Simulation summary

[DFT-r2SCAN] Ti3Ru4Al in I4/mmm: electric field gradient (EFG) Vzz at ruthenium nuclei = 2.71 ×10²¹ V/m², EFG asymmetry (Ru) = 0.20, Ru quadrupolar coupling magnitude = 30.1 MHz, highest Ru NQR frequency = 8.95 MHz, electric field gradient (EFG) Vzz at aluminum nuclei = -0.17 ×10²¹ V/m², EFG asymmetry (Al) = 0.00
[r2SCAN+rVV10] K₂N₃ in No. 43: ε1 at 633 nm = -0.22, imaginary part of the relative permittivity at 633 nm = 3.0
[DFT-r2SCAN] Zn2PdO4 in Imma, at 300 K: frequency ω at which the normalized cumulative κL reaches 50% = 56 cm-1, frequency ω at which the normalized cumulative κL reaches 90% = 178 cm-1
[DFT-r2SCAN] W₄Mn₃ in No. 191: ε1 at 633 nm = -0.78, imaginary part of the relative permittivity at 633 nm = 30
[BEEF-vdW] La₂CuAuZn₄Ge₂ in No. 38: cell volume per atom = 20 Å³ per atom
[r2SCAN with HSE06 band edges] Zr₃GeO₈ in No. 121, interstitial oxygen (Oᵢ): zero-phonon energy for electron capture at a centre of charge 0 = 2.95 eV, classical activation energy for non-radiative electron capture by a centre of charge 0 = 0.00 eV
[DFT-r2SCAN] Sr2MgGe2O7 in P-421m, (101) surface: surface ionization potential = 5.6 eV
[r2SCAN with HSE06 band edges] Bi₁₄O₁₆(SeO₄)₅ in No. 5, hydrogen in an interstitial position (Hᵢ): trap level Et − Ev (+1/−1) = 2.12 eV, trap depth Ec − Et (+1/−1) = 1.74 eV
[r2SCAN + SOC] Y3SbO3 in C2/m (remark: The undoped crystal's own electrons and holes change the coefficient by 10 μV/K or more up to 10¹⁸ per cm³ at 600 K and up to 10¹⁹ at 900 K, and the second set's often at heavier doping and lower temperature too. Those values hang on the gap, and on giving electrons and holes the same relaxation time. r2SCAN usually makes a gap too narrow. HSE06 gives these bands a gap of 0.95 eV): σ/τ (undoped, 600 K) = 0.036 ×10¹⁸ per Ω m s, σ/τ (undoped, 900 K) = 0.52 ×10¹⁸ per Ω m s
[DFT-r2SCAN] MgCrRh4Ga2 in P4/mmm: net spin moment = 0.0 μB/atom
[r2SCAN+rVV10] Ni₃CuCd₄Zn₄ in No. 38: cell volume per atom = 14 Å³ per atom
[DFT-r2SCAN] RhSbTe in No. 198 (remark: signs depend on the cell's orientation): EO coefficient r41 = 0.28 pm/V
[r2SCAN+rVV10] NaBiO₂ in No. 43: theoretical density = 7.31 g/cm³, cohesive energy (E_coh) = 3.82 eV/atom
[PBEsol+DMFT at 600 K with a fixed double counting] Ti₆MnC₆N in No. 148, double counting: fixed, bands: pbesol, kelvin: 600: proportion of states on the magnetic ions at the poorer edge of the DMFT band gap, defined as 0 if the gap is absent or set by a broad band = 0.00 %
[DFT-r2SCAN] TaNbVRh in No. 99: cell volume per atom = 16 Å³ per atom
[r2SCAN+rVV10] DyCl3 in Cmcm, (010) surface, ending in Cl over 2 Cl (remark: 4f levels left out): cleavage energy per unit area = 17.2 meV/Å², mean tensile surface stress (τ11 + τ22)/2 = 0.1 N/m
[DFT-r2SCAN] NbMnAl₂ in No. 123: electric field gradient (EFG) Vzz at niobium nuclei = 3.17 ×10²¹ V/m², EFG asymmetry (Nb) = 0.00, Nb quadrupolar coupling magnitude = 24.5 MHz, highest Nb NQR frequency = 4.09 MHz, electric field gradient (EFG) Vzz at manganese nuclei = 4.71 ×10²¹ V/m², EFG asymmetry (Mn) = 0.00
[DFT-r2SCAN] CdZnO₂ in No. 33: one-dimensional r.m.s. amplitude of vibration of cadmium atoms at 0 K = 0.042 angstrom, one-dimensional r.m.s. amplitude of vibration of zinc atoms at 0 K = 0.044 angstrom, one-dimensional r.m.s. amplitude of vibration of oxygen atoms at 0 K = 0.057 angstrom
[DFT-r2SCAN] SrRuO₄F in No. 12: energy above the convex hull = 147 meV atom⁻¹, cohesive energy (E_coh) = 4.74 eV/atom, theoretical density = 3.72 g/cm³
[DFT-r2SCAN] Hf₂CSe MAX phase (remark: metallic, and in good metals electrons carry most of the heat): carrier thermal conductivity at 300 K according to the Wiedemann–Franz law = 47 W m⁻¹ K⁻¹, B/G = 1.40, longitudinal sound velocity vL = 5.30 km/s, sound velocity vT (shear mode) = 3.20 km/s, vm = 3.54 km/s, θD = 420 K, theoretical minimum κL = 1.0 W m⁻¹ K⁻¹
[DFT-r2SCAN] Y2Ge3 in P4/mbm: unscreened Drude ħω_p = 3.54 eV, lowest principal unscreened plasma frequency = 2.90 eV, lowest plasmon energy ħω_pl = 15.33 eV, −Re(ε)/Im(ε) at a wavelength of 633 nm = 0.33, αs (opaque sample) = 40 %, VLT (10 nm film) = 22 %
[r2SCAN + SOC] strontium borohydride (Sr(BH₄)₂) in No. 60, positive charge carriers (holes): maximum PF/τ at 300 K with a Seebeck coefficient of at least 100 μV/K in magnitude = 7.8 ×10¹⁰ W/(m K² s)
[DFT-r2SCAN] FeNi₄ in No. 71, +1.5% biaxial strain in the (100) plane: near-Fermi-level density of states (DOS, window half-width ≈ 0.2 eV) = 0.922 states/eV per atom, spin polarisation in the vicinity of the Fermi level = -69.32 %, max. atomic spin moment ms = 3.073 μ_B, strain energy = 6.151 meV atom⁻¹, avg. in-plane stress (+ = tension) = 5.986 GPa
[r2SCAN with HSE06's shift] amorphous GeTeSe (atomic ratio Ge:Te:Se = 35:15:50) (remark: a learned potential made the glass): index of refraction at 1550 nm = 3.020